Calculated properties

PBEsol gives Zn3Co6Si2Ge (space group No. 65) (remark: doubtful: it relaxed to a cell whose proportions differ from the given one's by over 8%) a unit cell volume (24 atoms) of 263.9 Å³ and a volume per atom of 11.00 Å³.

r²SCANh gives Bi2Ba5O2 (space group No. 62) a volume of the unit cell (36 atoms) of 1294 Å³ and a volume per atom of 35.95 Å³.